When GaAs(110) covered by TiCu2Al is calculated with r²SCAN, the interfacial energy σ is 1.00 J m-2.